Formula & Symmetry & System & Functional & Result \\
\hline
PtCo$_3$Ga$_4$ & R3, rhombohedral & at the lattice parameters of PtPd$_3$Ga$_4$ & PBEsol+DMFT & electronic heat capacity coefficient γ 43.976 mJ/(mol K²) \\
YMg$_3$Cu & I4mm, tetragonal & - & r2SCAN & energy above hull 101 meV/atom; cohesive energy 2.68 eV/atom; states at Fermi level 0.61 per eV per atom; unenhanced Sommerfeld coefficient 7.25 mJ/(mol K²); density 3.31 g/cm³ \\
ZrMn2Ni9 & P4/mmm & - & r2SCAN & energy above hull 37 meV/atom; cohesive energy 4.75 eV/atom; states at Fermi level 0.53 per eV per atom; unenhanced Sommerfeld coefficient 15.0 mJ/(mol K²); density 8.57 g/cm³ \\
NiRh$_5$In$_6$ & P2/m, monoclinic & - & r2SCAN & energy above hull 30 meV/atom; cohesive energy 4.29 eV/atom; states at Fermi level 0.35 per eV per atom; unenhanced Sommerfeld coefficient 10.0 mJ/(mol K²); density 10.73 g/cm³ \\